{"formula": "Mn1 O5 S1", "sg": "C2/c", "xc": "r²SCAN+U", "me* (DOS) [m_e]": 16, "effective density of states in the conduction band at 300 K [per cm³]": 1.6e+21, "energy offset of the next same-spin conduction band [eV]": 0.00, "hole effective mass [m_e]": 2.1, "hole DOS mass mdh [m_e]": 10, "effective density of states for holes at T = 300 K [per cm³]": 8.2e+20}
{"formula": "dysprosium iridium silicide DyIrSi3", "sg": "I4mm", "xc": "r²SCAN with spin–orbit coupling", "remark": "The undoped crystal's own electrons and holes change the coefficient by 10 μV/K or more up to 10²¹ per cm³ at 300 K, up to 10²¹ at 600 K and up to 10²¹ at 900 K, and the second set's often at heavier doping and lower temperature too. Those values hang on the overlap, and on giving electrons and holes the same relaxation time. In the DFT code and without spin-orbit coupling, HSE06 gives these bands no gap", "intrinsic conductivity per unit relaxation time (σ/τ) at T = 300 K [×10¹⁸ per Ω m s]": 340, "intrinsic conductivity per unit relaxation time (σ/τ) at T = 600 K [×10¹⁸ per Ω m s]": 340, "intrinsic conductivity per unit relaxation time (σ/τ) at T = 900 K [×10¹⁸ per Ω m s]": 340}
{"formula": "SrSnF4", "sg": "P4/nmm", "xc": "r²SCAN and r²SCAN+rVV10", "static relative permittivity": 22.3}
{"formula": "Au1 O8 Rb1 S2", "sg": "C2/m", "xc": "DFT-r2SCAN", "me* (DOS) [m_e]": 10, "effective density of states in the conduction band at 300 K [per cm³]": 8.3e+20, "hole effective mass [m_e]": 4.7, "hole DOS mass mdh [m_e]": 12, "effective density of states for holes at T = 300 K [per cm³]": 1e+21, "energy separation ΔE to the next valence band [eV]": 0.34}
{"formula": "HgB4O7 (mercury tetraborate)", "sg": "Pmn2_1", "xc": "DFT-r2SCAN", "specific heat at constant volume at 298 K [J g⁻¹ K⁻¹]": 0.431}
{"formula": "Y4Al2O9", "sg": "P21/c", "case": "(011) surface, ending in O over O and Al", "xc": "DFT-r2SCAN", "position of filled surface states above the valence band edge [eV]": 1.00, "depth of empty surface states below the conduction band minimum [eV]": 0.91, "direction-averaged surface stress (tensile positive) [N/m]": 1.2}
{"formula": "2H-SiC", "sg": "P63mc", "xc": "DFT-r2SCAN", "position of the strongest Raman peak [cm^-1]": 773, "area percentage of the strongest Raman peak": 50, "Raman scattering efficiency of the most intense mode [×10⁻⁹ per cm per sr]": 74, "total Raman scattering efficiency S [×10⁻⁹ per cm per sr]": 150, "average high-frequency dielectric constant ε∞": 6.59, "lab value": "electronic permittivity 6.84 (2H, along c)"}
{"formula": "B1 Ga2 N2 P1", "sg": "Imm2", "case": "under uniaxial strain of -1% in the [001] direction", "xc": "DFT-PBEsol", "remark": "without LO-TO splitting", "top zone-centre optical mode [cm^-1]": 822}